Computed values

formula; symmetry; functional; result
tetragonal Ba3Al2Zn; P4/mmm; DFT-HSE06; unit cell volume (6 atoms) 213.6 Å³
cubic MgTm; Pm-3m; DFT-PBEsol; unit cell volume (Z = 1) 55.11 Å³